{"formula": "CF2N2Sr2", "sg": "P-3m1", "xc": "r2SCAN with spin–orbit coupling", "SOC-corrected r2SCAN band gap [eV]": 4.11}
{"formula": "YPdF5", "sg": "P-1", "xc": "r2SCAN with spin–orbit coupling", "SOC-corrected r2SCAN band gap [eV]": 1.77}
{"formula": "LiYSiO4", "sg": "P21/c", "xc": "r2SCAN with spin–orbit coupling", "SOC-corrected r2SCAN band gap [eV]": 5.87}
{"formula": "O5SeZr", "sg": "C2/c", "xc": "r2SCAN with spin–orbit coupling", "SOC-corrected r2SCAN band gap [eV]": 3.20}
{"formula": "S2Zr", "sg": "P63/mmc", "xc": "r2SCAN with spin–orbit coupling", "SOC-corrected r2SCAN band gap [eV]": 1.16, "measured": "S2Zr (P-3m1): band gap 1.82 eV"}
{"formula": "F12Sb2Sr", "sg": "C2", "xc": "r2SCAN with spin–orbit coupling", "SOC-corrected r2SCAN band gap [eV]": 5.82}
{"formula": "F2K4O", "sg": "Pbam", "xc": "r2SCAN with spin–orbit coupling", "SOC-corrected r2SCAN band gap [eV]": 2.30}
{"formula": "olivine Cl4Li2Zn", "xc": "r2SCAN with spin–orbit coupling", "SOC-corrected r2SCAN band gap [eV]": 5.41}
{"formula": "Au3Na2P2Rb", "sg": "R-3m", "xc": "r2SCAN with spin–orbit coupling", "SOC-corrected r2SCAN band gap [eV]": 0.47}
{"formula": "C12H14O16Zn3", "sg": "P-1", "xc": "r2SCAN with spin–orbit coupling", "SOC-corrected r2SCAN band gap [eV]": 5.10}
{"formula": "B3CsO9Sr4", "sg": "Ama2", "xc": "r2SCAN with spin–orbit coupling", "SOC-corrected r2SCAN band gap [eV]": 5.34}
{"formula": "BeO6Sb2", "sg": "P42/mnm", "xc": "r2SCAN with spin–orbit coupling", "SOC-corrected r2SCAN band gap [eV]": 2.36}
{"formula": "UOF4", "sg": "R3m", "xc": "r2SCAN with spin–orbit coupling", "SOC-corrected r2SCAN band gap [eV]": 2.42}
{"formula": "Br6CdTh", "sg": "R-3", "xc": "r2SCAN with spin–orbit coupling", "SOC-corrected r2SCAN band gap [eV]": 3.45}
{"formula": "C11H12N4", "sg": "C2/c", "xc": "r2SCAN with spin–orbit coupling", "SOC-corrected r2SCAN band gap [eV]": 3.82}
{"formula": "C3KO3", "sg": "Fddd", "xc": "r2SCAN with spin–orbit coupling", "SOC-corrected r2SCAN band gap [eV]": 1.35}
{"formula": "tetragonal K2SnCl6", "sg": "P4/mnc", "xc": "r2SCAN with spin–orbit coupling", "SOC-corrected r2SCAN band gap [eV]": 3.17}
{"formula": "hexagonal BiO4P", "sg": "P3121", "xc": "r2SCAN with spin–orbit coupling", "SOC-corrected r2SCAN band gap [eV]": 4.10, "measured": "BiO4P (phase not stated): band gap 3.7 eV"}
{"formula": "LiRbSe", "sg": "P4/nmm", "xc": "r2SCAN with spin–orbit coupling", "SOC-corrected r2SCAN band gap [eV]": 2.93}
{"formula": "AsAtBa2", "sg": "R-3m", "xc": "r2SCAN with spin–orbit coupling", "SOC-corrected r2SCAN band gap [eV]": 1.45}
{"formula": "HgO6PtTe", "sg": "P-31c", "xc": "r2SCAN with spin–orbit coupling", "SOC-corrected r2SCAN band gap [eV]": 1.04}
{"formula": "F6KRhZn", "sg": "Imma", "xc": "r2SCAN with spin–orbit coupling", "SOC-corrected r2SCAN band gap [eV]": 1.79}
{"formula": "Rb2AgCuCl4", "sg": "Fddd", "xc": "r2SCAN with spin–orbit coupling", "SOC-corrected r2SCAN band gap [eV]": 2.12}
{"formula": "AgCl5Li4", "sg": "P3m1", "xc": "r2SCAN with spin–orbit coupling", "SOC-corrected r2SCAN band gap [eV]": 2.62}